compound & symmetry & method & remark & result \\
\hline
InTe (indium monotelluride) & No. 187 & r2SCAN and r2SCAN+rVV10 & signs depend on the cell's orientation & Pockels tensor component r22 (electronic part) 3.39 pm/V \\
SiO2 (silica) & No. 217 & r2SCAN & signs depend on the cell's orientation & Pockels tensor component r41 (electronic part) -0.26 pm/V \\
Rb2S5 (rubidium pentasulfide) & No. 19 & r2SCAN and r2SCAN+rVV10 & signs depend on the cell's orientation & Pockels tensor component r41 (electronic part) 0.59 pm/V; Pockels tensor component r52 (electronic part) 0.51 pm/V; Pockels tensor component r63 (electronic part) 0.53 pm/V \\
Y3AlS6 & Cmc21 & r2SCAN & signs depend on the cell's orientation & Pockels tensor component r33 (electronic part) 0.85 pm/V; Pockels tensor component r23 (electronic part) -0.52 pm/V; Pockels tensor component r42 (electronic part) -0.50 pm/V; Pockels tensor component r13 (electronic part) -0.50 pm/V; Pockels tensor component r51 (electronic part) -0.51 pm/V \\
BeGeP2 & I-42d & r2SCAN & signs depend on the cell's orientation & Pockels tensor component r63 (electronic part) -1.31 pm/V; Pockels tensor component r41 (electronic part) -1.32 pm/V \\
Zn2Si2As3P & No. 5 & r2SCAN & signs depend on the cell's orientation & Pockels tensor component r61 (electronic part) -2.22 pm/V; Pockels tensor component r12 (electronic part) -2.19 pm/V; Pockels tensor component r43 (electronic part) 2.06 pm/V; Pockels tensor component r32 (electronic part) 2.05 pm/V; Pockels tensor component r41 (electronic part) 1.74 pm/V; Pockels tensor component r63 (electronic part) 1.70 pm/V \\